Calculated properties

## rhombohedral Mg2FeSbO6 [R3, No. 146]
r2SCAN+U and HSE06 results
C11: 320 GPa
C12: 126 GPa
C13: 107 GPa
C33: 296 GPa
C44: 94.6 GPa
C14: 8.7 GPa